DFT results

GGA-PBEsol gives Mg2VN3 [C2/c] a volume of the conventional unit cell of 266.1 Å³ and a number of atoms in the cell of 24. GGA-PBEsol gives MgMnO2 [P3m1] a volume of the conventional unit cell of 151.0 Å³, a number of formula units Z of 3 and a volume per atom of 12.58 Å³. r²SCAN predicts that ZrIr2Pt [P4/mmm] has a volume of the conventional unit cell of 62.64 Å³ and a number of formula units Z of 1. r²SCAN+rVV10 predicts that SrThAsP [R3m] has a volume of the conventional unit cell (hexagonal axes) of 340.4 Å³, a number of atoms in the cell of 12 and a volume per atom of 28.37 Å³. LDA predicts that TaAlSeCl4 [C2] has a volume of the conventional unit cell (Z = 2) of 327.0 Å³ and a volume per atom of 23.36 Å³. EAM (force field) predicts that Ni2Ag3Cu2 [C2/m] has a volume of the conventional unit cell (Z = 2) of 200.8 Å³ and a volume per atom of 14.35 Å³. r²SCAN gives Ti2Ge3Si [C2221] a volume of the conventional unit cell (24 atoms) of 368.4 Å³. r²SCAN predicts that HfTi2Rh [Immm] has a volume of the conventional unit cell (Z = 2) of 136.5 Å³. HSE predicts that hafnium zirconate (HfZrO4) [Pm] has a volume of the conventional unit cell of 67.30 Å³, a number of atoms in the cell of 6 and a volume per atom of 11.22 Å³. r²SCAN gives SrPdBN [P4/nmm] a volume of the conventional unit cell of 118.5 Å³, a number of formula units Z of 2 and a volume per atom of 14.81 Å³. SevenNet-0 (machine-learned potential) predicts that MgCdCaO3 [C2/m] has a volume of the conventional unit cell (Z = 4) of 353.0 Å³ and a volume per atom of 14.71 Å³. r²SCAN gives AgCuHgSnTe4 [I-4] a volume of the conventional unit cell (Z = 2) of 512.6 Å³. HSE06+D3 gives Mo3WTe4Se4 [Pm] a volume of the conventional unit cell of 270.6 Å³ and a number of atoms in the cell of 12. GGA-PBEsol predicts that HfGe3O8 [Cm] has a volume of the conventional unit cell (24 atoms) of 284.6 Å³ and a volume per atom of 11.86 Å³. r²SCAN gives CuCo3S4 [I-42m] a volume of the conventional unit cell (Z = 2) of 277.8 Å³ and a volume per atom of 17.36 Å³. GGA-PBEsol gives Mg3LuSc2N3O3 [C2/m] a volume of the conventional unit cell (24 atoms) of 261.4 Å³. GGA-PBEsol gives Ir4Rh4Zn4AlIn3 [P-43m] a volume of the conventional unit cell of 231.3 Å³ and a number of formula units Z of 1. GGA-PBEsol gives Fe3Co2 [Fmmm] a volume of the conventional unit cell of 219.5 Å³ and a number of atoms in the cell of 20. r²SCAN predicts that Ga2AlAsS3 [Cm] has a volume of the conventional unit cell (14 atoms) of 315.4 Å³. PET-MAD-S 1.6 (machine-learned potential) gives cubic SrTiO3 [Pm-3m] a volume of the conventional unit cell of 59.58 Å³ and a number of atoms in the cell of 5. r²SCAN-L gives AlNbO4 [F-43m] a volume of the conventional unit cell of 567.3 Å³ and a number of atoms in the cell of 24. r²SCAN+rVV10 predicts that Hg2NbCl5 [I4mm] has a volume of the conventional unit cell of 452.3 Å³, a number of atoms in the cell of 16 and a volume per atom of 28.27 Å³. GGA-PBEsol predicts that SrMg2PAs [P4mm] has a volume of the conventional unit cell of 133.0 Å³ and a number of atoms in the cell of 5. HSE06+D3 predicts that CdI2-type silicon(IV) sulfide [P-3m1] has a volume of the conventional unit cell of 51.51 Å³ and a number of formula units Z of 1. sX-LDA predicts that Ga4P3As [Pmm2] has a volume of the conventional unit cell of 164.5 Å³ and a number of atoms in the cell of 8. r²SCAN+rVV10 gives Ba4IrAu [C2/c] a volume of the conventional unit cell (Z = 4) of 1054 Å³. HSE gives Ti2Fe2Ir2AlGa [P-4m2] a volume of the conventional unit cell of 105.0 Å³ and a number of formula units Z of 1. GGA-PBEsol gives Ti5Nb [Amm2] a volume of the conventional unit cell (12 atoms) of 201.6 Å³. GGA-PBE predicts that bismuth scandium oxide (BiScO3) [R3c] has a volume of the conventional unit cell (hexagonal axes, Z = 6) of 422.3 Å³. LDA gives NbW5V2 [I4/mmm] a volume of the conventional unit cell (16 atoms) of 239.0 Å³ and a volume per atom of 14.94 Å³. r²SCAN predicts that Mg5Rh6P [Immm] has a volume of the conventional unit cell of 340.1 Å³, a number of atoms in the cell of 24 and a volume per atom of 14.17 Å³. HSE gives Ag2CdSnS3Se [Cm] a volume of the conventional unit cell (Z = 2) of 409.7 Å³.